Q: What does r²SCAN give for Ca2ZnPb in Fm-3m?
A: The E_hull is 57 meV atom⁻¹, the cohesive energy is 2.63 eV atom⁻¹, the DOS at the Fermi level is 0.12 per eV per atom, the bare Sommerfeld coefficient is 1.16 mJ/(mol K²), the density is 5.38 g/cm3 and the formation energy with SOC is -0.533 eV atom⁻¹.

Q: What does r²SCAN give for Heusler Co2FeIn in Fm-3m?
A: The E_hull is 150 meV atom⁻¹, the cohesive energy is 4.09 eV atom⁻¹, the DOS at the Fermi level is 0.60 per eV per atom, the bare Sommerfeld coefficient is 5.68 mJ/(mol K²) and the density is 9.14 g/cm3.

Task: estimate the PBEsol+DMFT result for Sc3CoIn2 in P4/mmm (+2.4% biaxial strain in the (110) plane, other dimensions held).
Answer: γ 15.420 mJ/(mol K²)

Q: What does PET-OMAD-S (machine-learned potential) give for Rb2SiH6 in Fm-3m (remark: doubtful)?
A: The mean coefficient of linear thermal expansion at room temperature is 44.23 ppm/K, the heat-capacity-weighted average of the mode Grüneisen parameters at room temperature is 1.626, the CP(T = 300 K) is 114.93 J/(mol K) and the absolute entropy at 298.15 K is 148.86 J/(mol K).

Q: What does PBEsol+DMFT give for TiNi2Al3 in P4/mmm?
A: The γ is 9.414 mJ/(mol K²).

Task: estimate the r²SCAN result for La3RuC4 in C2/m.
Answer: E_hull 34 meV atom⁻¹, cohesive energy 6.40 eV atom⁻¹, DOS at the Fermi level 0.43 per eV per atom, bare Sommerfeld coefficient 8.16 mJ/(mol K²) and density 6.61 g/cm3

Q: What does PBEsol+DMFT give for VGa4 in Im-3m?
A: The γ is 12.575 mJ/(mol K²).

Task: estimate the r²SCAN result for Mg12ZnIn3 in P4/mmm.
Answer: E_hull 15 meV atom⁻¹, cohesive energy 1.91 eV atom⁻¹, DOS at the Fermi level 0.35 per eV per atom, bare Sommerfeld coefficient 13.4 mJ/(mol K²) and density 3.37 g/cm3

Q: What does r²SCAN give for YCo4Ga in P6/mmm?
A: The E_hull is 23 meV atom⁻¹, the cohesive energy is 4.54 eV atom⁻¹, the DOS at the Fermi level is 0.69 per eV per atom, the bare Sommerfeld coefficient is 9.78 mJ/(mol K²) and the density is 7.62 g/cm3.

Task: estimate the PBEsol+DMFT result for Lu3NiGa2Al3 in P-62m.
Answer: γ 5.895 mJ/(mol K²)

Q: What does r²SCAN give for HfCo5 in Cmmm?
A: The E_hull is 116 meV atom⁻¹, the cohesive energy is 5.05 eV atom⁻¹, the DOS at the Fermi level is 0.63 per eV per atom, the bare Sommerfeld coefficient is 8.88 mJ/(mol K²), the density is 10.72 g/cm3 and the formation energy with SOC is -0.058 eV atom⁻¹.

Task: estimate the PBEsol+DMFT result for SmYCo in Immm (-0.5% biaxial strain in the (100) plane).
Answer: γ 10.176 mJ/(mol K²)